DFT results

* C₁₀H₁₆N₂O₃Te₄ (No. 15): HSE06+D3(BJ) (remark: without LO-TO splitting) top zone-centre optical mode 3400 1/cm
* lithium thallium tin selenide LiTlSnSe₂ (No. 12): r2SCAN+rVV10 zz component of the Sn electric-field-gradient tensor in its principal axis system -12.5 ×10²¹ V/m², Sn quadrupolar asymmetry parameter ηQ 0.13
* Sr8Mg2Ag (C2/m): r²SCAN average volume per atom 43.8 Å3/atom
* NbAl3 (Pm-3m): HISS+SOC min. optical phonon freq. at Γ (imag. as negative) 222.0 1/cm
* C₁₃H₉N₃O₅ (No. 4): r2SCAN+rVV10 me* (DOS) 6.1 m₀, effective density of states for electrons at T = 300 K 3.8e+20 cm⁻³, energy offset of the second conduction band from the first 0.00 eV, valence-band hole effective mass 20 m₀, hole DOS mass mdh 11 m₀, effective density of states in the valence band at 300 K 9.7e+20 cm⁻³
* C6H5F (P43212): r2SCAN+rVV10 zz component of the F electric-field-gradient tensor in its principal axis system 27.1 ×10²¹ V/m², F quadrupolar asymmetry parameter ηQ 0.18
* intermetallic Pd₂NiIn (No. 123), in the unit cell of Pd₂AuIn: HSE06 magnetic moment per atom 0.31 μ_B/atom
* intermetallic Ba₄Bi₃ (No. 220): r2SCAN+rVV10 Ba–Bi nearest-neighbor distance 3.56 angstrom
* alpha-Ge, P–vacancy pair (E center): HSE06 spin magnetic moment in the 0 charge state 1 μ_B, spin magnetic moment in the -2 charge state 1 μ_B, spin magnetic moment in the -3 charge state 0 μ_B
* Be₄BP (No. 166): r²SCAN average volume per atom 9.7 Å3/atom
* intermetallic Nb₂Al₃ (No. 43): r²SCAN mean imaginary part of the interband dielectric function from 800 to 2500 nm 31
* intermetallic CoIr (No. 10): r²SCAN ħω_p 3.57 eV, vF,rms 2.44 ×10⁵ m/s, bulk resistivity × electron mean free path 10.5 ×10⁻¹⁶ Ω m², minimum plasma frequency 2.25 eV, ωp,max 5.25 eV, product of resistivity and electron mean free path along the most favourable axis 5.32 ×10⁻¹⁶ Ω m²
* calcium sulfide CaS₂ (No. 205): r2SCAN+D3(BJ) average volume per atom 24.0 Å3/atom
* cadmium chromium selenide CdCr₄Se₈ (No. 216): r²SCAN magnetic moment per atom 0.77 μ_B/atom
* lanthanum platinum germanide La₈PtGe₅ (No. 82): r²SCAN average partial charge on lanthanum by Bader partitioning 1.40 e, average partial charge on platinum by Bader partitioning -1.88 e, average partial charge on germanium by Bader partitioning -1.86 e
* strontium palladium tin arsenide SrPd₂SnAs (No. 129): r²SCAN zz component of the Sr electric-field-gradient tensor in its principal axis system -1.49 ×10²¹ V/m², Sr quadrupolar asymmetry parameter ηQ 0.00, abs(CQ) for Sr 11.0 MHz, highest zero-field quadrupole resonance frequency of the Sr nuclei 1.83 MHz, zz component of the Sn electric-field-gradient tensor in its principal axis system 1.48 ×10²¹ V/m², Sn quadrupolar asymmetry parameter ηQ 0.00
* Ga₂AlAsSe₃ (No. 8): r2SCAN and r2SCAN+rVV10 (remark: signs depend on the cell's orientation) electrooptic constant r42 2.39 pm/V, electrooptic constant r23 2.21 pm/V, electrooptic constant r31 2.01 pm/V, electrooptic constant r53 1.83 pm/V, electrooptic constant r11 -1.14 pm/V, electrooptic constant r33 -1.09 pm/V
* F4̄3m GaAs(110) on a P4̄m2 InGaAs₂(112) [zincblende (110)] substrate, fit 2: HSE06 (remark: not checked against measurements) valence band offset ΔEv (positive if lower in InGaAs₂) -0.13 eV, conduction band offset ΔEc (positive if lower in InGaAs₂) 0.62 eV
* intermetallic Mg₃PtZn₂ (No. 123): MACE-MPA-0 (machine-learned potential) min. optical phonon freq. at Γ (imag. as negative) 82.28 1/cm
* Ca4GaP (P4/mmm): r²SCAN CIE 1976 lightness 61, a* value 2, CIELAB b* -2, C* value in CIELAB color space 3
* Ag₂VO₃F (No. 14): r2SCAN shifted to the HSE06 gap photon energy at which the direct absorption coefficient reaches 1 μm⁻¹ 3.10 eV, computed absorption onset relative to the band gap 0.17 eV, photon energy at which the direct absorption coefficient reaches 10 μm⁻¹ 3.33 eV, absorption coefficient at 589 nm from direct transitions 0.00 per μm, ideal solar cell efficiency for a 0.5 μm thick absorber with direct absorption only 3.8 %
* C₁₄H₁₄N₄Se₆ (No. 2): HSE06+D3(BJ) average volume per atom 10.9 Å3/atom
* CdZn2SeTe2 (C222): HISS computed bandgap energy 1.14 eV
* cesium molybdenum fluoride Cs₃MoF₇ (No. 127): r2SCAN+U magnetic moment per atom 0.18 μ_B/atom